Q: What does r²SCAN, with faces that a learned potential relaxed and DFT didn't give for Tl3ErTeO6 [R-3c]?
A: The formation energy of a 5 nm particle, from slabs that a learned potential relaxed and DFT didn't is -1.476 eV per atom.

Q: What does r²SCAN, with faces that a learned potential relaxed and DFT didn't give for RhSi [Pnma]?
A: The formation energy of a 5 nm particle, from slabs that a learned potential relaxed and DFT didn't is -0.596 eV per atom.

Task: estimate the r²SCAN, with faces that a learned potential relaxed and DFT didn't result for LiCuO2 [C2/m].
Answer: formation energy of a 5 nm particle, from slabs that a learned potential relaxed and DFT didn't -1.185 eV per atom